pyrochlore PbSnO3 | HISS | unit-cell volume: 1169 Å³ | number of atoms in the cell: 80
WI2F6 in Fmmm | optB86b-vdW | unit-cell volume: 762.1 Å³ | number of atoms in the cell: 36
Mn2NiSn3 in Cmmm | r2SCAN meta-GGA | unit-cell volume: 229.1 Å³ | number of atoms in the cell: 12
ordered AlP0.25As0.5Sb0.25 in Amm2 | PBE+D3(BJ) | unit-cell volume (16 atoms): 377.6 Å³
Lu2CuO4 in I4/mmm | r²SCAN-L | unit-cell volume (Z = 2): 166.0 Å³
GaSeI in I4_1/a | r2SCAN meta-GGA | unit-cell volume: 3402 Å³ | number of atoms in the cell: 96
AgAuTe in Cmcm | DFT (PBE) | unit-cell volume: 329.1 Å³ | number of formula units Z: 4 | volume per atom: 27.42 Å³
CsIn(SeO3)2 in R-3m | r2SCAN meta-GGA | unit-cell volume (hexagonal axes, Z = 3): 548.4 Å³
Sc4Ag3Al in P4/mmm | r2SCAN meta-GGA | unit-cell volume (8 atoms): 158.4 Å³
B3 AlSb | r2SCAN meta-GGA | unit-cell volume (Z = 4): 235.7 Å³ | volume per atom: 29.47 Å³
MgHfZrPd in P4mm | r2SCAN meta-GGA | unit-cell volume: 79.66 Å³ | number of atoms in the cell: 4
CaCu16Cd7Si8S32 in Cm | HSE06 hybrid DFT | unit-cell volume: 2510 Å³ | number of atoms in the cell: 128
KC in F-43m | DFT-LDA | unit-cell volume (8 atoms): 238.0 Å³
HgTcF6 in C2/m | r²SCAN+rVV10 | unit-cell volume: 217.1 Å³ | number of formula units Z: 2
Ti2FeNi9 in P4/mmm | MACE-MPA-0 (machine-learned potential) | unit-cell volume (Z = 1): 139.3 Å³
KTl3F6 in P2_1/c | r2SCAN meta-GGA | unit-cell volume: 388.6 Å³ | number of formula units Z: 2 | volume per atom: 19.43 Å³
Cu2ZnGa2S5 in Cm | DFT-LDA | unit-cell volume: 361.7 Å³ | number of formula units Z: 2
CuNi2O4 in Fd-3m | PBE+U | unit-cell volume (Z = 8): 568.4 Å³ | volume per atom: 10.15 Å³
orthorhombic MgSiN2 in Pna21 | r²SCAN+D3(BJ) | unit-cell volume (Z = 4): 167.7 Å³ | volume per atom: 10.48 Å³
AlB2 in P6/mmm | DFT-LDA | unit-cell volume: 24.61 Å³ | number of formula units Z: 1
Si3C5 in P-43m | DFT (PBE) | unit-cell volume: 74.40 Å³ | number of formula units Z: 1 | volume per atom: 9.300 Å³
CoPaI6 in P-31m | r²SCAN+U+rVV10 | unit-cell volume: 306.9 Å³ | number of atoms in the cell: 8
Pb2CdSeO6 in Fm-3m | r2SCAN meta-GGA | unit-cell volume (Z = 4): 522.5 Å³
WMo2 in P-1 | r2SCAN meta-GGA | unit-cell volume (6 atoms): 94.77 Å³ | volume per atom: 15.79 Å³
Lu6Ni2Sn in Immm | r2SCAN meta-GGA | unit-cell volume (Z = 4): 839.5 Å³ | volume per atom: 23.32 Å³
NdBiO2Te in P2_1/m | DFT (PBEsol) | unit-cell volume: 216.4 Å³ | number of atoms in the cell: 10
HfPdCoGa in F-43m | DFT (PBEsol) | unit-cell volume: 234.0 Å³ | number of formula units Z: 4 | volume per atom: 14.63 Å³
Sc2Al3Ge in R-3m | HSE06 hybrid DFT | unit-cell volume (hexagonal axes): 318.2 Å³ | number of atoms in the cell: 18 | volume per atom: 17.68 Å³
Be3MnAu3Li in R3 | DFT (PBEsol) | unit-cell volume (hexagonal axes): 308.3 Å³ | number of atoms in the cell: 24
Pb3CdSTe3 in Amm2 | HSE06 hybrid DFT | unit-cell volume (Z = 2): 529.2 Å³
CoPtF6 in R-3 | SevenNet-l3i5 (machine-learned potential) | unit-cell volume (hexagonal axes): 318.3 Å³ | number of atoms in the cell: 24 | volume per atom: 13.26 Å³
TaNbWSe2S4 in Cm | PBE+D3(BJ) | unit-cell volume: 342.3 Å³ | number of atoms in the cell: 18